Computed values

r2SCAN+rVV10 predicts that Nb2CaTl2O7 (C2/m, monoclinic) has an energy of formation of -2.54 eV/atom. r2SCAN+U gives BaFeC2O6 (P-1, triclinic) an energy of formation of -2.06 eV/atom. DFT-r2SCAN gives Ho2CN2O2 (P-3m1, trigonal) an energy of formation of -2.43 eV/atom. DFT-r2SCAN gives Hf4C2BiP (P-6m2, hexagonal) an energy of formation of -0.95 eV/atom. DFT-r2SCAN gives ZnY2C (P63/mmc, hexagonal) an energy of formation of -0.32 eV/atom. r2SCAN+rVV10 predicts that C12H9O3PSe (R3c, rhombohedral) has an energy of formation of -0.09 eV/atom. DFT-r2SCAN predicts that Pb4S2SeTe (P4mm, tetragonal) has an energy of formation of -0.60 eV/atom. DFT-PBEsol predicts that Cd2SeTe (Pmn21, orthorhombic) has an energy of formation of -0.47 eV/atom. PET-MAD-S 1.6 (machine-learned potential) gives Hf4GaAlN2 (P-6m2) an energy of formation of -1.19 eV/atom. DFT-r2SCAN gives Sn2AuPdSr (I-4m2, tetragonal) an energy of formation of -0.63 eV/atom. DFT-r2SCAN gives Zr5ZnAl3 (P63/mcm) an energy of formation of -0.43 eV/atom. r2SCAN+rVV10 predicts that Tl2CuHgCl6 (C2/m) has an energy of formation of -0.99 eV/atom. r2SCAN+SOC predicts that ZnMg5Te6 (P-31m, trigonal) has an energy of formation of -0.85 eV/atom. DFT-r2SCAN predicts that Ir2EuSr7O12 (R32, rhombohedral) has an energy of formation of -2.55 eV/atom. AM05 gives Cd4MgSeTe4 (Imm2, orthorhombic) an energy of formation of -0.45 eV/atom. DFT-r2SCAN predicts that InNi7P2 (I4/mmm, tetragonal) has an energy of formation of -0.39 eV/atom.